DFT results

Compound; Space group; Functional; Result
PtPdNi2; I-4m2; EAM (force field); "volume of the unit cell 102.3 Å³; number of formula units Z 2; volume per atom 12.78 Å³"
Ba3Ga4Sn7; No. 12; r2SCAN; cell volume V (Z = 2) 795.2 Å³
Li2AuIn; No. 216; PBEsol; volume of the conventional unit cell (Z = 4) 265.7 Å³
BaCaSeS; No. 1; N12-SX; "unit-cell volume 353.0 Å³; number of formula units Z 3"
Cs3BiCl6; P21/c; r²SCAN+rVV10; volume of the unit cell (20 atoms) 757.4 Å³
KBa4B3N6; Im-3m; r2SCAN; "cell volume V 521.6 Å³; number of atoms in the cell 28"
Ta3B2; No. 127; r2SCAN; "volume of the unit cell (Z = 2) 125.7 Å³; volume per atom 12.57 Å³"
Sr2HgO3; No. 166; PET-OMat-S+D3(BJ) (machine-learned potential); "volume of the unit cell (hexagonal axes) 343.7 Å³; number of atoms in the cell 18; volume per atom 19.09 Å³"
Hf3As2S3; P-62m; r2SCAN; "unit cell volume 163.7 Å³; number of formula units Z 1; volume per atom 20.46 Å³"
ScCu2GaO4; No. 164; PBEsol; conventional cell volume (8 atoms) 93.85 Å³
scandium disilicide (ScSi2); No. 141; r2SCAN; "unit cell volume 207.2 Å³; number of formula units Z 4"
ZrNiSi2; Pmn21; PBE; "unit cell volume 116.0 Å³; number of formula units Z 2"
HfPd2Ag; No. 139; PBEsol; unit cell volume (8 atoms) 128.7 Å³
MgCdNiO3; No. 63; PBEsol; "unit cell volume (Z = 4) 272.4 Å³; volume per atom 11.35 Å³"
SrMgCuGa; No. 160; HSE12; "unit-cell volume (hexagonal axes) 302.0 Å³; number of atoms in the cell 12"
Sc7Ni2S2; No. 44; r2SCAN; "unit cell volume 411.4 Å³; number of formula units Z 2"